{"formula": "TiSn3S4Se4", "sg": "P3m1", "xc": "PBE+D3(BJ)", "unit cell volume (12 atoms) [Å³]": 276.8}
{"formula": "Ba2BiTaO6", "sg": "C2/m", "xc": "DFT-PBE", "unit cell volume (20 atoms) [Å³]": 322.4, "volume per atom [Å³]": 16.12}
{"formula": "SiO2", "sg": "P21/c", "xc": "DFT-PBEsol", "unit cell volume [Å³]": 354.5, "number of atoms in the cell": 24}
{"formula": "Ba4In2Se5", "sg": "R-3m", "xc": "DFT-r2SCAN", "unit cell volume (hexagonal axes) [Å³]": 1139, "number of formula units Z": 3}